amorphous Te-Sb-Ge (36 at.% Sb and 8 at.% Ge, balance Te); r²SCAN with HSE06's shift (remark: a learned potential made the glass; this method failed a lab check: Tauc gap, between like materials); theoretical Tauc gap: 0.544 eV
amorphous Ge-Sb-S-Se (25 at.% Sb, 24 at.% S and 24 at.% Se, balance Ge); r²SCAN with HSE06's shift (remark: a learned potential made the glass; this method failed a lab check: Tauc gap, between like materials); theoretical Tauc gap: 0.935 eV
amorphous hafnium silicon lanthanum oxide (Hf₀.₆₃Si₀.₂₅La₀.₁₂O₁.₉₄); r²SCAN with HSE06's shift (remark: a learned potential made the glass); theoretical Tauc gap: 5.745 eV; refractive index at 633 nm: 1.954
amorphous indium gallium tungsten oxide (In₀.₅₅Ga₀.₃₇W₀.₀₈O₁.₆₂); r²SCAN with HSE06's shift (remark: a learned potential made the glass); theoretical Tauc gap: 3.048 eV; refractive index at 633 nm: 2.048